{"formula": "orthorhombic Co2BaO4", "sg": "Cmc2_1, #36", "xc": "HSE", "net moment per formula unit [μB]": 0.00}
{"formula": "Rb3HfF7", "sg": "P4/mbm", "xc": "r²SCAN", "net moment per formula unit [μB]": 0.00}
{"formula": "monoclinic FeSbO4", "sg": "P2_1/c, #14", "xc": "r²SCAN+U", "net moment per formula unit [μB]": 0.00}
{"formula": "cubic TlPd2Fe6LaSb24", "sg": "Fd-3, #203", "xc": "GGA-PBEsol", "net moment per formula unit [μB]": 0.00}